We ran r²SCAN on spinel Zn₂SiO₄ and found that its shear modulus of elasticity is 83 GPa and its modulus of elasticity is 220 GPa. We ran r²SCAN on ordered Ta₀.₁₈₇₅Nb₀.₈₁₂₅ in Amm2 and found that its shear modulus of elasticity is 32.7 GPa, its modulus of elasticity is 92.6 GPa, its negative ratio of transverse to axial strain is 0.41, its crystal density is 10.1 g/cm³, its bulk modulus B is 180 GPa and its elastic anisotropy (universal index) is 1.3.